Computed values

r²SCAN predicts that NbFeSn (Pnma) has a unit cell volume (Z = 4) of 204.8 Å³.

PBEsol gives Hg3SeTe2 (Cc) a unit cell volume (Z = 4) of 783.5 Å³ and a volume per atom of 32.65 Å³.

r²SCAN predicts that Cu$_{2}$In$_{2}$Sr$_{3}$O$_{5}$Se$_{2}$ (No. 139) has a unit cell volume of 469.3 Å³ and a number of atoms in the cell of 28.

PET-OMat-S (machine-learned potential) predicts that In$_{2}$Cu$_{2}$Se$_{3}$S (No. 5) has a unit cell volume (16 atoms) of 390.2 Å³.

LDA predicts that NiPtTi$_{2}$Si$_{4}$ (No. 6) has a unit cell volume (Z = 1) of 113.3 Å³.

r²SCAN predicts that Pt$_{2}$Ca$_{9}$O$_{9}$ (No. 139) has a unit cell volume (40 atoms) of 566.4 Å³.

PBE+U predicts that FePd$_{2}$LiO$_{4}$ (No. 129) has a unit cell volume of 201.4 Å³ and a number of atoms in the cell of 16.

r²SCAN predicts that Am(CO3)F (P-62m) has a unit cell volume of 212.8 Å³ and a number of formula units Z of 3.

r²SCAN predicts that Ga$_{2}$MgN$_{2}$ (No. 166) has a unit cell volume (hexagonal axes) of 174.3 Å³, a number of atoms in the cell of 15 and a volume per atom of 11.62 Å³.

r²SCAN predicts that B-divanadium pentoxide (No. 15) has a unit cell volume of 285.2 Å³ and a number of formula units Z of 4.

r²SCAN predicts that Na$_{3}$GaS$_{3}$O$_{12}$ (No. 148) has a unit cell volume (hexagonal axes, 114 atoms) of 1386 Å³.

r2SCAN+D3(BJ)-ATM predicts that Cs$_{2}$SbOF$_{5}$ (No. 107) has a unit cell volume (18 atoms) of 384.1 Å³ and a volume per atom of 21.34 Å³.

HSE06 gives InTiLa$_{2}$O$_{6}$ (No. 148) a unit cell volume (hexagonal axes, 30 atoms) of 395.4 Å³.

SOGGA11 predicts that Nb4Ag3 (P6/mmm) has a unit cell volume of 126.6 Å³, a number of formula units Z of 1 and a volume per atom of 18.09 Å³.

PET-MAD-S 1.6 (machine-learned potential) gives AlGa$_{2}$P$_{3}$ (No. 156) a unit cell volume of 122.0 Å³, a number of formula units Z of 1 and a volume per atom of 20.33 Å³.

r²SCAN gives AlFeO$_{3}$ (No. 33) a unit cell volume (Z = 8) of 392.8 Å³.

r2SCAN+rVV10 gives Sc$_{2}$LiKTe$_{4}$ (No. 166) a unit cell volume (hexagonal axes) of 691.2 Å³ and a number of formula units Z of 3.

LDA gives Ni3In2Bi2 (C2/m) a unit cell volume (14 atoms) of 256.4 Å³.

vdW-DF-cx predicts that TlBi2O4Br (P4/mmm) has a unit cell volume (Z = 1) of 138.1 Å³.

r2SCAN+D4 predicts that GaSiSe (No. 166) has a unit cell volume (hexagonal axes, 18 atoms) of 418.0 Å³.

PBEsol gives SnGe$_{3}$Si$_{2}$N$_{8}$ (No. 44) a unit cell volume of 278.6 Å³, a number of formula units Z of 2 and a volume per atom of 9.952 Å³.

r²SCAN predicts that Si4C3Sn (Pm) has a unit cell volume (Z = 1) of 108.2 Å³.

LDA predicts that γ′-trinickel aluminide has a unit cell volume (Z = 1) of 42.16 Å³.

SevenNet-0 (machine-learned potential) gives HgZnSb (No. 186) a unit cell volume of 154.2 Å³ and a number of atoms in the cell of 6.